DFT results

compound & symmetry & method & result \\
\hline
Ca3Y3Sn4 & #38 & r2SCAN & maximum ρλ over the transport axes 62.8 ×10⁻¹⁶ Ω m² \\
Mg4AuBi & #123 & r2SCAN & maximum ρλ over the transport axes 20.6 ×10⁻¹⁶ Ω m² \\
Ca2Pt4Ga3Si & P-4m2 & r2SCAN & maximum ρλ over the transport axes 31.7 ×10⁻¹⁶ Ω m² \\
La2ScPt4Ga3 & #115 & r2SCAN & maximum ρλ over the transport axes 48.1 ×10⁻¹⁶ Ω m² \\
Ba4Al3Si5 & #187 & r2SCAN & maximum ρλ over the transport axes 87.0 ×10⁻¹⁶ Ω m² \\
V2Rh3Pt4 & #12 & r2SCAN & maximum ρλ over the transport axes 15.7 ×10⁻¹⁶ Ω m²; transport spin polarization Pt 18 % \\
CuAuSn & I4/mmm & r2SCAN & maximum ρλ over the transport axes 17.4 ×10⁻¹⁶ Ω m² \\
HfNb2As & #63 & r2SCAN & maximum ρλ over the transport axes 18.4 ×10⁻¹⁶ Ω m² \\
Nb4CS5 & #12 & r2SCAN & maximum ρλ over the transport axes 362 ×10⁻¹⁶ Ω m² \\
CuPdSe & #12 & r2SCAN & maximum ρλ over the transport axes 21.7 ×10⁻¹⁶ Ω m² \\
CaRhIn4 & #51 & r2SCAN & maximum ρλ over the transport axes 41.9 ×10⁻¹⁶ Ω m² \\
Ca3Cu8Zn & R3m & r2SCAN & maximum ρλ over the transport axes 20.9 ×10⁻¹⁶ Ω m² \\